Simulation summary

Formula & Symmetry & Method & Remark & Result \\
\hline
YAg$_2$KCl$_6$ & R$\bar{3}$ & r2SCAN+SOC & - & unit cell volume (hexagonal axes, 30 atoms) 898.9 Å³ \\
TiHfLaNaO$_6$ & F$\bar{4}$3m & MACE-MPA-0 (machine-learned potential) & - & volume of the conventional unit cell (40 atoms) 512.1 Å³ \\
RhNaS$_2$ & R3m & HSEsol+SOC & - & volume of the unit cell (hexagonal axes, 12 atoms) 209.4 Å³ \\
W$_2$NiCoAs$_4$ & P$\bar{3}$m1 & r²SCAN & - & unit-cell volume (8 atoms) 120.0 Å³ \\
Bi$_3$Co$_2$MnS$_6$ & C2/m & MACE-MPA-0 (machine-learned potential) & - & cell volume (Z = 2) 501.7 Å³; volume per atom 20.91 Å³ \\
PdCd & P4/mmm & GGA-PBEsol & - & unit cell volume 33.16 Å³; number of atoms in the cell 2 \\
AlNi$_2$Nb & P4/mmm & r²SCAN & - & unit-cell volume 51.39 Å³; number of atoms in the cell 4; volume per atom 12.85 Å³ \\
C$_7$BrF$_4$N & Pna2$_1$ & r2SCAN+D3(BJ)+SOC & - & unit-cell volume 721.8 Å³; number of atoms in the cell 52; volume per atom 13.88 Å³ \\
BaLi$_2$GeSe$_4$ & I$\bar{4}$2m & r2SCAN+rVV10 & - & unit-cell volume 406.2 Å³; number of formula units Z 2 \\
AuTa$_5$ & Cmmm & EAM (force field) & doubtful: it relaxed to a cell whose proportions differ from the given one's by over 8% & volume of the unit cell (Z = 2) 219.7 Å³; volume per atom 18.30 Å³ \\
IrGa & P63/mmc & TM & - & volume of the unit cell (4 atoms) 62.36 Å³ \\
SiGe$_3$ & P3m1 & r²SCAN & - & unit cell volume 176.2 Å³; number of formula units Z 2; volume per atom 22.03 Å³ \\
LaCuAs2 & P4/nmm & r²SCAN & - & cell volume V (Z = 2) 167.1 Å³; volume per atom 20.89 Å³ \\
Ga4NPAs2 & P-4m2 & GFN1-xTB (tight binding) & - & unit cell volume (8 atoms) 163.0 Å³ \\
RhVTa & Amm2 & r²SCAN & - & volume of the unit cell (24 atoms) 361.2 Å³ \\
Rh3PtAl4 & P4/mmm & BEEF-vdW & - & unit cell volume (Z = 1) 111.6 Å³ \\
TiSnTe & P3m1 & GGA-PBEsol & - & unit cell volume (3 atoms) 68.51 Å³ \\
Fe$_3$Se$_4$S$_2$ & Pm & r²SCAN & - & unit cell volume (Z = 2) 278.8 Å³; volume per atom 15.49 Å³ \\
GaAl$_2$LuN$_4$ & Pmm2 & PET-MAD-S 1.6 (machine-learned potential) & - & volume of the conventional unit cell (8 atoms) 95.91 Å³; volume per atom 11.99 Å³ \\
monoclinic CsTaP2O8 & C2/m, No. 12 & SevenNet-l3i5 (machine-learned potential) & - & unit cell volume 427.5 Å³; number of formula units Z 2; volume per atom 17.81 Å³ \\
Rb2Tl3InCr6O24 & P-3 & r2SCAN+rVV10 & - & cell volume V (Z = 1) 553.7 Å³ \\
KOsONBr5 & P-1 & r2SCAN+rVV10 & - & cell volume V (18 atoms) 518.8 Å³; volume per atom 28.82 Å³ \\
MnKCl$_3$ & P2$_1$/m & MACE-MPA-0 (machine-learned potential) & not the ground state & conventional cell volume 323.3 Å³; number of formula units Z 2 \\
VMnLi$_2$F$_6$ & R3 & r2SCAN+U & - & volume of the conventional unit cell (hexagonal axes, 60 atoms) 680.4 Å³ \\